DFT results

1. ZrTiN2 [P-6m2, hexagonal]: DFT (PBEsol) unit cell volume 42.28 Å³, number of formula units Z 1
2. Pb2SSe [R-3m]: DFT (PBEsol) unit cell volume (hexagonal axes) 324.4 Å³, number of formula units Z 3
3. InFe5Sm [P63/mmc, hexagonal]: DFT (PBE) unit cell volume 436.0 Å³, number of formula units Z 4
4. Heusler GaRu2Nb [Fm-3m, cubic]: optPBE-vdW unit cell volume (Z = 4) 239.3 Å³